Calculated properties

compound	space group	case	method	defect's donor level by DD-RSH-CAM, below the conduction-band bottom [eV]	defect's acceptor level by DD-RSH-CAM, above the valence-band top [eV]	defect's deepest level by DD-RSH-CAM, from the nearer band edge [eV]
Zn2HgTe3	Cc, no. 9	Cl in an interstitial position	the study of a defect in DD-RSH-CAM (with r²SCAN+rVV10's lattice and size correction)	1.06	0.74	0.74